| Crystal | Symmetry | Method | Frequency of the lowest Γ-point optical mode (negative values denote imaginary frequencies) [1/cm] |
|---|---|---|---|
| Ca2ScTaO6 | R-3 | SevenNet-0 (machine-learned potential) | -87.50 |